Simulation summary

Crystal	Space group	System	Functional	Result
Y3IrAg2In3	P-62m, #189	-	r²SCAN	resistivity–mean free path product along the worst axis 32.1 ×10⁻¹⁶ Ω m²
Sr3As2	Fdd2, #43	-	r²SCAN	bulk modulus B_0 30 GPa
Ga5N3As2	C2, #5	-	GGA-PBEsol	ΔE_f -0.29 eV atom⁻¹
Ti2FePtSb2	I-42d, #122	As_{Sb}, at the allowed chemical potentials that minimize its formation energy	r2SCAN with HSE06 band edges	energy of formation for net charge 0 with the electron chemical potential at the VBM 0.48 eV